Computed values

With r2SCAN, we obtain for BaPd₂Zn (space group Pmmn) a ρ × λ (worst axis) of 59.0 ×10⁻¹⁶ Ω m².

Calculations on a Sr(Rb) center in hexagonal rubidium antimonide (space group P6₃/mmc) (2b (0 0 0.25), allowed μi giving the lowest defect E_form) with r2SCAN+rVV10 with HSE06 band edges yield a defect formation energy at the valence band maximum (q = +1) of -0.37 eV and a defect formation energy at the valence band maximum (q = 0) of 0.26 eV.